Simulation summary

compound; symmetry; theory; result
MgPo2; #205; r²SCAN+rVV10; unit cell volume (Z = 4) 384.2 Å³
Lu3TaO7; #65; PBE; "unit cell volume 285.8 Å³; number of atoms in the cell 22"
Pt5Ge; #12; r2SCAN; unit cell volume (Z = 2) 184.2 Å³
Hf2Pd3Cu4; C2/m; r2SCAN; unit cell volume (Z = 2) 263.3 Å³
C51H33Cl3O4S4; #1; HSE06+D3; unit cell volume (Z = 1) 1032 Å³
α-SrSiO3; C2/c; r²SCANh; "unit cell volume 889.8 Å³; number of formula units Z 12"
Ba4SbTe2I; #139; PBEsol; "unit cell volume 677.3 Å³; number of formula units Z 2"
Ti2Nb2N3; #12; SOGGA; "unit cell volume 154.0 Å³; number of atoms in the cell 14"
NdRu2Si2; #139; r2SCAN; "unit cell volume 172.9 Å³; number of atoms in the cell 10"
Sc3In3TiSe8; #166; PBEsol; "unit cell volume (hexagonal axes) 1106 Å³; number of formula units Z 3"
RbNaAg4Au2S4; C2/m; BLYP; "unit cell volume 709.0 Å³; number of formula units Z 2; volume per atom 29.54 Å³"
ScHAt2; #194; rVV10; "unit cell volume (Z = 2) 208.9 Å³; volume per atom 26.12 Å³"